AlGa₂Au₄Sr (R3̄m) by r²SCAN => average partial charge on strontium by Bader partitioning 1.44 e, average partial charge on gold by Bader partitioning -1.07 e, average partial charge on gallium by Bader partitioning 0.43 e, average partial charge on aluminum by Bader partitioning 1.98 e